{"compound": "tetragonal BaIr2B2", "space_group": "I4/mmm", "method": "DFT-r2SCAN", "conventional cell volume (10 atoms) [Å³]": 177.7, "volume per atom [Å³]": 17.77}
{"compound": "2H-NbS2", "method": "HSE06+D3(BJ)", "conventional cell volume [Å³]": 106.0, "number of formula units Z": 2}
{"compound": "WPo3O9", "space_group": "R-3", "method": "r²SCAN+rVV10", "conventional cell volume (hexagonal axes) [Å³]": 1058, "number of atoms in the cell": 78}
{"compound": "LaRu2Si2N", "space_group": "I4/mmm", "method": "r²SCAN+D3(BJ)", "conventional cell volume [Å³]": 190.2, "number of formula units Z": 2, "volume per atom [Å³]": 15.85}
{"compound": "tetragonal Nb3Se12I", "space_group": "P4/mnc", "method": "HISS", "conventional cell volume (64 atoms) [Å³]": 1825}
{"compound": "Sn2GeSi5", "space_group": "Pmm2", "method": "GFN1-xTB (tight binding)", "conventional cell volume [Å³]": 195.2, "number of atoms in the cell": 8}
{"compound": "Be2SnGeP4", "space_group": "I-4", "method": "DFT-PBEsol", "conventional cell volume [Å³]": 294.0, "number of formula units Z": 2}
{"compound": "orthorhombic Rb2CdFCl3", "space_group": "Immm", "method": "SevenNet-l3i5 (machine-learned potential)", "conventional cell volume (Z = 2) [Å³]": 407.9, "volume per atom [Å³]": 29.13}
{"compound": "orthorhombic Rb2SiSb2", "space_group": "Ibam", "method": "DFT-r2SCAN", "conventional cell volume [Å³]": 790.4, "number of atoms in the cell": 20}
{"compound": "Rh2Ir3", "space_group": "I4/mmm", "method": "DFT-r2SCAN", "conventional cell volume (10 atoms) [Å³]": 140.1}
{"compound": "monoclinic ZnMoO4", "space_group": "P21/c", "method": "DFT-PBEsol", "remark": "doubtful: the cell may not be fully relaxed", "conventional cell volume [Å³]": 624.6, "number of formula units Z": 4}
{"compound": "tetragonal CaCo2Si2", "space_group": "I4/mmm", "method": "DFT-r2SCAN", "conventional cell volume (Z = 2) [Å³]": 147.7}